Computed values

C16H8O3 [P-1]
functional: r2SCAN+rVV10
energy above hull: 292 meV/atom
cohesive energy: 5.66 eV/atom
density: 1.49 g/cm³

Dy2GeBr2 [P-3m1]
functional: r2SCAN+rVV10
remark: 4f levels left out
energy above hull: 0.0 meV/atom
density: 6.50 g/cm³

CoMnO4 [Pmc2_1]
functional: r2SCAN+U+rVV10
energy above hull: 145 meV/atom
density: 4.84 g/cm³

Al2TiI4Br4 [C2/m]
functional: r2SCAN+U+rVV10
energy above hull: 1 meV/atom
density: 4.02 g/cm³
formation energy with spin-orbit coupling: -1.049 eV/atom

Ba5H(BO3)3 [C2221]
functional: r²SCAN
energy above hull: 0.0 meV/atom
cohesive energy: 6.00 eV/atom
density: 4.81 g/cm³

Pr2RhNpO8 [P-1]
functional: r²SCAN
remark: 4f levels left out
energy above hull: 4 meV/atom
density: 7.06 g/cm³
net moment without 4f moments: 0.00 μB per formula unit

C8H16BaN4O9S2 [P-1]
functional: r2SCAN+rVV10
energy above hull: 99 meV/atom
cohesive energy: 4.59 eV/atom
density: 2.17 g/cm³

NpF4 [C2/c]
functional: r²SCAN
energy above hull: 0.0 meV/atom
cohesive energy: 5.58 eV/atom
density: 6.81 g/cm³
formation energy with spin-orbit coupling: -4.005 eV/atom
experiment: density 6.8 g/cm³ (monoclinic, ZrF4 type)

C3H4CuN3S [P2_1/c]
functional: r2SCAN+rVV10
energy above hull: 212 meV/atom
cohesive energy: 4.52 eV/atom
density: 2.51 g/cm³

C14H14CdN4S2 [P2_1/c]
functional: r2SCAN+rVV10
energy above hull: 196 meV/atom
cohesive energy: 4.83 eV/atom
density: 1.73 g/cm³

WN2 (tungsten dinitride) [Fd-3m]
functional: r²SCAN
energy above hull: 166 meV/atom
cohesive energy: 6.15 eV/atom
density: 4.58 g/cm³
formation energy with spin-orbit coupling: -0.283 eV/atom
experiment: WN2 (hexagonal): density 7700 kg/m³

Rb3LiTc2O8 [P-3m1]
functional: r²SCAN
energy above hull: 51 meV/atom
cohesive energy: 4.62 eV/atom
density: 4.05 g/cm³